First-principles data

strontium nitride hydride (Sr2NH) [#227] was studied in r²SCAN shifted to the HSE06 gap, where its long-wavelength refractive index equals 2.21, its electronic part of the relative permittivity (ε_el) equals 4.89, its refractive index n (λ = 589 nm) equals 2.40, its photon energy at which the direct absorption coefficient reaches 1 μm⁻¹ equals 2.61 eV, its computed onset–gap separation (E_onset − E_gap) equals 0.10 eV and its photon energy at which the direct absorption coefficient reaches 10 μm⁻¹ equals 3.17 eV.
SrPH [P21/m] was studied in r²SCAN shifted to the HSE06 gap, where its long-wavelength refractive index equals 2.39, its electronic part of the relative permittivity (ε_el) equals 5.71, its refractive index n (λ = 589 nm) equals 2.69, its long-wavelength birefringence equals 0.078, its birefringence at 589 nm equals 0.173 and its photon energy at which the direct absorption coefficient reaches 1 μm⁻¹ equals 2.39 eV.
CaZr4N6 [#63] was studied in r²SCAN shifted to the HSE06 gap, where its long-wavelength refractive index equals 2.90, its electronic part of the relative permittivity (ε_el) equals 8.43, its refractive index n (λ = 589 nm) equals 3.26, its long-wavelength birefringence equals 0.233, its birefringence at 589 nm equals 0.425 and its photon energy at which the direct absorption coefficient reaches 1 μm⁻¹ equals 1.70 eV.
C8H20Cl3NPd [#71] was studied in r²SCAN+rVV10 shifted to the HSE06 gap, where its long-wavelength refractive index equals 1.65, its electronic part of the relative permittivity (ε_el) equals 2.72, its refractive index n (λ = 589 nm) equals 1.68, its long-wavelength birefringence equals 0.148, its birefringence at 589 nm equals 0.174 and its V_d equals 29.